Calculated properties

| crystal | space group | theory | average nearest-neighbor distance at the 8-coordinate Ti site [Å] |
|---|---|---|---|
| PtCo3Ti2Si2 | Pm | r²SCAN | 2.555 |